GeSn2N4 in P21/m / PET-OMat-S (machine-learned potential) / unit cell volume (Z = 2) 218.8 Å³
AlScO3 in No. 156 / DFT (PBEsol) / volume of the conventional unit cell 55.37 Å³ / number of formula units Z 1
TiNbAl4 in No. 216 / DFT (PBEsol) / unit-cell volume (Z = 4) 375.1 Å³ / volume per atom 15.63 Å³
SmRhZn in No. 62 / r2SCAN meta-GGA / volume of the unit cell 232.1 Å³ / number of atoms in the cell 12 / volume per atom 19.34 Å³
CsLiBrCl in P4/nmm / DFT (PBEsol) / volume of the unit cell 241.1 Å³ / number of formula units Z 2
Hf2PtSe4Te2 in Cm / rev-vdW-DF2 / volume of the unit cell 456.2 Å³ / number of atoms in the cell 18 / volume per atom 25.34 Å³
Ti6InGaSe in No. 216 / TM / cell volume V (36 atoms) 651.2 Å³ / volume per atom 18.09 Å³
EuSe in No. 225 / DFT (PBEsol) / cell volume (Z = 4) 211.8 Å³